Calculated properties

crystal & space group & case & method & result \\
\hline
(110)-oriented SiO$_{2}$ surface & I-42d & top layer O, then Si & r2SCAN & height of occupied surface states above the valence-band maximum (VBM) 1.80 eV; E$_{CBM}$ − E$_{SS}$ (lowest unoccupied surface state) 0.24 eV; directionally averaged tensile surface stress -0.2 N/m \\
BaVO$_{2}$(AsO$_{4}$) & P2$_{1}$/c & (011) slab, top layer O, then O and BaAs & r2SCAN & height of occupied surface states above the valence-band maximum (VBM) 0.47 eV; directionally averaged tensile surface stress 0.5 N/m \\
K2PaF7 & C2/c & (001) surface, ending in half a plane of F over half a plane of F and F & r2SCAN & height of occupied surface states above the valence-band maximum (VBM) 0.10 eV; directionally averaged tensile surface stress 0.0 N/m \\
Bi2CoO3(SO4) & Pbcm & (100) surface, ending in half a plane of O over S, half a plane of O and 2 O & r2SCAN+U+rVV10 & height of occupied surface states above the valence-band maximum (VBM) 0.20 eV; directionally averaged tensile surface stress 0.0 N/m \\
(01-15)-oriented Ba$_{3}$Ta$_{2}$O$_{8}$ surface & R-3m & top layer O, then 2 O & r2SCAN & height of occupied surface states above the valence-band maximum (VBM) 0.35 eV; E$_{CBM}$ − E$_{SS}$ (lowest unoccupied surface state) 0.23 eV; directionally averaged tensile surface stress 0.8 N/m \\
(10-110)-oriented BaC$_{2}$O$_{2}$N$_{2}$ surface & R-3c & top layer O, then N & r2SCAN & height of occupied surface states above the valence-band maximum (VBM) 0.46 eV; directionally averaged tensile surface stress 0.0 N/m \\
(110)-oriented AgZnPS$_{4}$ surface & Pna2$_{1}$ & top layer S, then AgS & r2SCAN & height of occupied surface states above the valence-band maximum (VBM) 0.54 eV; E$_{CBM}$ − E$_{SS}$ (lowest unoccupied surface state) 0.17 eV; directionally averaged tensile surface stress -0.1 N/m \\
KAsF6 & R-3 & (14-50) surface, ending in F over F, F and KAs & r2SCAN & height of occupied surface states above the valence-band maximum (VBM) 0.24 eV; directionally averaged tensile surface stress 0.2 N/m \\
Ba2BiAlS5 & Cmc21 & (010) surface, ending in S over S & r2SCAN+rVV10 & height of occupied surface states above the valence-band maximum (VBM) 0.53 eV; E$_{CBM}$ − E$_{SS}$ (lowest unoccupied surface state) 0.16 eV; directionally averaged tensile surface stress -0.3 N/m \\